First-principles data

Within DFT-HSE06, Sc substituting for Y (12-fold site) in Y3RuI3 [P21/m] (1 in 12) is found to have a calculated gap between filled and empty levels of 0.199 eV.

Within r²SCAN+U, CuK$_4$O$_7$Si$_2$ [P$\bar{1}$] is found to have an energy above hull of 10 meV/atom and a density of 2.76 g/cm³.